Crystal, Space group, Functional, Result
Cs₂AuSbCl₆, Fm3̄m, PET-OMat-S (machine-learned potential), volume of the unit cell (Z = 4) 1264 Å³
BiCuOS, P4/nmm, HSE06, unit-cell volume (8 atoms) 128.1 Å³
1T-HfTe₂, -, r²SCAN+rVV10, volume of the conventional unit cell 92.55 Å³; number of atoms in the cell 3; volume per atom 30.85 Å³
Sc₂Sb₂SeTe₅, Cm, PBEsol, unit cell volume 540.6 Å³; number of atoms in the cell 20
Sr₂ZnO₂Br₂, C2/m, r²SCAN+D3(BJ)-ATM, cell volume V (Z = 2) 302.8 Å³
calcium nickel oxide CaNi₂O₄, P1̄, r²SCAN+U, cell volume (7 atoms) 79.38 Å³; volume per atom 11.34 Å³
NiPtCu₆ intermetallic, P4/mmm, PBEsol, unit cell volume 93.87 Å³; number of atoms in the cell 8; volume per atom 11.73 Å³
NbSbO4, Pna21, HSE06, unit cell volume (Z = 4) 329.5 Å³
BaSrWAlO₆, F4̄3m, LDA, conventional cell volume (40 atoms) 466.4 Å³
TiNbRu₂ intermetallic, Fm3̄m, r²SCAN, conventional cell volume (Z = 4) 242.1 Å³; volume per atom 15.13 Å³
sodium neptunium oxide Na₃NpO₄, Fmmm, r²SCAN, unit-cell volume 844.8 Å³; number of formula units Z 8
Be4AlAsSe4, Cmc21, HSE06, unit cell volume (Z = 4) 728.4 Å³; volume per atom 18.21 Å³
Ir₃Zn intermetallic, I4/mmm, HISS+SOC, volume of the conventional unit cell 109.9 Å³; number of formula units Z 2
CaMo6O12, I4/m, HSE06, unit cell volume 871.0 Å³; number of formula units Z 4
MoO2F, Imma, r²SCAN, cell volume V 228.5 Å³; number of formula units Z 4
Bi3NbO5, I4mm, r²SCAN+rVV10, conventional cell volume 323.3 Å³; number of formula units Z 2; volume per atom 17.96 Å³
Ba3SrTi4O10, I4/mmm, r²SCAN, volume of the unit cell 509.0 Å³; number of formula units Z 2
LiMgGa4, P-3m1, r²SCAN, cell volume (Z = 2) 215.0 Å³
strontium tin oxide SrSnO₃, R3̄, r²SCAN, volume of the unit cell (hexagonal axes) 441.4 Å³; number of formula units Z 6
Sr₂CaSSe₂, C2/c, PBEsol, cell volume V (Z = 4) 652.9 Å³; volume per atom 27.20 Å³
C₂H₅N₉Te, P2₁/c, r²SCAN+rVV10, volume of the conventional unit cell (68 atoms) 808.5 Å³
EuVO2S, P4/mmm, MACE-MPA-0 (machine-learned potential), unit cell volume 77.89 Å³; number of atoms in the cell 5
Re₃Rh₅ intermetallic, Pmm2, MACE-MPA-0 (machine-learned potential), conventional cell volume 114.5 Å³; number of formula units Z 1
ZnInGaON2, Cc, r²SCAN, unit cell volume (Z = 4) 308.6 Å³; volume per atom 12.86 Å³